| Formula | Symmetry | Theory | Calculated band-gap energy [eV] |
|---|---|---|---|
| C8H10S2 | P1 | r2SCAN+D4 | 3.17 |